{"formula": "Dy1 O6 Sb1 Ti1", "sg": "P312, #149", "xc": "HSE06 hybrid DFT", "mass per unit volume [g/cm3]": 6.35, "energy relative to competing phases [meV per atom]": 18}
{"formula": "As1 Sc3 Te1", "sg": "P21/m, #11", "case": "(100)-oriented surface, 6.4 Å thick layer", "xc": "DFT (PBEsol)", "surface energy [J/m2]": 1.06}